Crystal & Space group & Theory & Result \\
\hline
AlYBa2Te5 & Cmc2_1 & a search for surface states (r2SCAN+rVV10) & calculated band gap narrowing due to unoccupied surface states 0.00 eV; calculated intrusion of filled surface bands into the bulk gap 0.67 eV; calculated energy range of the band gap covered by surface states 0.67 eV \\
strontium hexafluoroarsenate & I-42d & r2SCAN shifted to the HSE06 gap & static refractive index n(0) 1.34; electronic part of the relative permittivity (εel) 1.80; index of refraction at 589 nm 1.35; static electronic birefringence 0.008; Δn(589 nm) 0.008; reciprocal dispersive power 100 \\